Calculated properties

crystal	space group	case	theory	Debye temperature derived from elastic moduli [K]
C4Hf3Ti	Pmmm	-	DFT (PBEsol)	591.9
Be2ZnHgSe4	I-4	-	DFT (PBEsol)	284.2
B2GaInSb4	Amm2	-	PET-MAD-S 1.6 (machine-learned potential)	286.9
PRbZn	P-6m2	-	DFT (r2SCAN)	297.3
AgLaNiZn	R3m	-	DFT (PBEsol)	231.0
Ba3PbSbSe2Br	Immm	-	PET-OMAD-S (machine-learned potential)	162.7
Hf3Si5Ge	C2	-	DFT (PBEsol)	461.6
CsF10P2Rb3	Pmm2	-	DFT (r2SCAN)	188.8
B4N5Sc	I-4	-	DFT (r2SCAN)	1105
AlCoPt	P-62m	-	MACE-MPA-0 (machine-learned potential)	272.2
Mo6Ta5Zr	Immm	-	DFT (PBEsol)	303.7
Cd2Mg2SeTe3	R3m	-	DFT (PBEsol)	176.4
Pd2Ru3Sc6	Immm	-	DFT (PBEsol)	333.6
GaLiSSe	I212121	-	PET-OMAD-S+D3(BJ) (machine-learned potential)	261.1
CaInRu	Pnma	-	DFT (PBEsol)	240.9
Li2Ta2SeS3	P3m1	-	DFT (r2SCAN)	384.0
FePdPt2	Pmmm	-	rVV10	286.5
Ge2Mg	R-3m	-	DFT (PBEsol)	303.6
CaF4Hg	P4/mmm	-	PET-OMAD-S (machine-learned potential)	206.9
Al3AsP2	Imm2	-	PET-OMat-S (machine-learned potential)	472.5
Ge3Pt4SiTa4	Pm	-	PET-OMAD-S (machine-learned potential)	222.2
HfTi7N8O4	Imm2	-	DFT (PBEsol)	458.7
Br5Cs2Ni	I4mm	-	DFT (r2SCAN)	115.8
Ti2V6Zr	C2/m	cell parameters taken from ZrTi2Nb6	DFT (PBEsol)	188.7